compound; space group; system; theory; result
NaTa3BS4; Pm, No. 6; no spin; r²SCAN; "theoretical density 7.09 g/cm3; cohesive energy Ec 6.01 eV per atom; density of states at the Fermi energy 0.25 per eV per atom"
Li4Mn3O8; R-3m; -; r2SCAN+U; "theoretical density 3.85 g/cm3; ΔE vs. competing phases 45 meV per atom"
BaSc2F8; Amm2, No. 38; -; r²SCAN; "theoretical density 3.09 g/cm3; ΔE vs. competing phases 77 meV per atom; cohesive energy Ec 5.75 eV per atom"
Li2MnWO6; R3, No. 146; -; r²SCAN; "theoretical density 5.73 g/cm3; cohesive energy Ec 5.40 eV per atom"